Calculated properties

Within PBEsol, the (0001) surface of Pd3In (P63/mmc) (20.4 Å film) is found to have a work function of 4.95 eV. Within r2SCAN, the (120) surface of NaGe (I41/a) is found to have a work function of 2.85 eV. the (100) MnPt<sub>2</sub>Cu<sub>6</sub> surface (C2/m, No. 12) (5.3 Å film) was studied in PBEsol (remark: not the ground state), where its work function equals 4.40 eV. Within r2SCAN, the (101) HfZr<sub>2</sub>S surface (P4<sub>2</sub>/n, No. 86) is found to have a work function of 3.35 eV. Within r2SCAN, the (100) FeTe<sub>2</sub> surface (Pa-3, No. 205) (terminated by half a plane of Fe over Te) is found to have a work function of 4.95 eV. Within r2SCAN, the (10-12) surface of ErHg2 (P6/mmm) is found to have a work function of 3.45 eV. A (11-20) surface slab of HfZrBiSb (about 10 Å thick, with Pb for the outermost Bi) was studied in HSE06, where its work function equals 3.93 eV. Within HISS, the (110) ScTi<sub>2</sub>Ru<sub>3</sub> surface (P4/mmm, No. 123) (8.7 Å film) is found to have a work function of 4.35 eV. Within r2SCAN, the (312) Hf<sub>2</sub>In surface (I4/mcm, No. 140) is found to have a work function of 4.13 eV. The (10-10) surface of TaW6 (R-3) (6.8 Å film) was studied in PBEsol, where its work function equals 4.60 eV. Within PBEsol, a Sb substitutional on Se (Sb<sub>Se</sub>) (site 4 of 6) in a sheet of PdZrWSe<sub>6</sub> (1 in 18) (remark: doubtful) is found to have a work function of 5.27 eV. The (201) surface of Fe6CoPt (Pm-3) was studied in r2SCAN, where its work function equals 4.42 eV. Within r2SCAN, the (131) surface of Mg5Zn6 (Cmmm) is found to have a work function of 3.81 eV. the (110) Hf<sub>3</sub>Zr<sub>2</sub>C<sub>5</sub> surface (I4/mmm, No. 139) (9.3 Å film) was studied in PBEsol, where its work function equals 4.07 eV. Within r2SCAN, the (010) YNiGa<sub>4</sub> surface (Cmcm, No. 63) (terminated by half a plane of Ga over Ga) is found to have a work function of 4.28 eV. the (001) Bi<sub>6</sub>MgNb<sub>3</sub>O<sub>18</sub> surface (P1, No. 1) (terminated by O over O and Nb<sub>2</sub>O) was studied in r2SCAN, where its work function equals 6.62 eV. The (010) surface of ZrIr6Al5 (Cmmm) (18.8 Å film) was studied in r2SCAN, where its work function equals 5.07 eV. Within r2SCAN, the (001) SrCuN surface (P4<sub>2</sub>/mmc, No. 131) is found to have a work function of 1.81 eV. Within GAM, the (110) ZrTi<sub>2</sub>Ru<sub>3</sub> surface (P4/mmm, No. 123) (8.8 Å film) is found to have a work function of 4.20 eV. The (001) facet of Co4TbB4 (P4_2/nmc) (Tb termination above 2 Co) was studied in r2SCAN, where its work function equals 2.33 eV. a Sc4PdZnGa2(11-20) slab (R-3m, No. 166) (d_slab = 9.3 Å) was studied in PBEsol, where its work function equals 3.71 eV. Within HSE06, the (100) Ca<sub>2</sub>CuO<sub>2</sub>Cl<sub>2</sub> surface (I4/mmm, No. 139) (3.8 Å film) (remark: doubtful) is found to have a work function of 5.32 eV. Within r2SCAN+rVV10, the (010) surface of Ca7Bi3O2 (Cmmm) is found to have a work function of 2.22 eV. the (11-20) O3-type NaTiS<sub>2</sub> surface (13.9 Å film) was studied in PBEsol, where its work function equals 3.64 eV. Within r2SCAN, the (103) surface of SrRu2Ge2 (I4/mmm) (ending in Ru over Ge) is found to have a work function of 4.03 eV. Within r2SCAN, the (101) surface of Nb2Ni (I4/mcm) (no spin) is found to have a work function of 4.13 eV. the (100) Ti<sub>6</sub>TaRh<sub>5</sub> surface (Immm, No. 71) was studied in r2SCAN, where its work function equals 4.34 eV. The (102) surface of PdCu3Au4 (P4/mmm) was studied in r2SCAN, where its work function equals 4.85 eV. Within HSEsol, the (11-20) Ba<sub>2</sub>Pt<sub>6</sub>GeAs surface (R-3m, No. 166) (10.0 Å film) is found to have a work function of 4.34 eV. Within r2SCAN, the (301) MnCoAl<sub>2</sub> surface (I4/mmm, No. 139) is found to have a work function of 4.35 eV. Within PBEsol, the (100) surface of CoPtPdNi (I-4m2) (5.6 Å film) is found to have a work function of 5.12 eV. The (10-12) surface of Ti3SiC2 (P63/mmc) was studied in r2SCAN+rVV10, where its work function equals 3.59 eV. Measurements on Ti3SiC2 (P63/mmc) find a work function of 5.07 eV.